DFT results

We ran HSE06 on Ir5Ni [#123] and found that its unit cell volume (6 atoms) is 80.51 Å³.
When t-O2Zr is calculated with PBE, the unit-cell volume (6 atoms) is 69.60 Å³.
We ran r2SCAN+rVV10 on AuCs3Ge3Pb [#31] and found that its unit-cell volume is 596.5 Å³ and its number of atoms in the cell is 16.
We ran PET-MAD-S 1.6 (machine-learned potential) on AgY [#221] and found that its cell volume V (2 atoms) is 47.95 Å³ and its volume per atom is 23.97 Å³.
When Cs2ORb4Te2 [#12] is calculated with SevenNet-l3i5 (machine-learned potential), the unit cell volume is 724.7 Å³ and the number of formula units Z is 2.
When Li48MoNO22 [#6] is calculated with r²SCAN, the unit cell volume (Z = 1) is 585.4 Å³ and the volume per atom is 8.130 Å³.
When Mo [#225] is calculated with PBE+rVV10L, the unit cell volume is 63.49 Å³ and the number of atoms in the cell is 4.
We ran r²SCAN on Mg3ZnO4 [P4/nmm] and found that its cell volume V is 150.1 Å³ and its number of formula units Z is 2.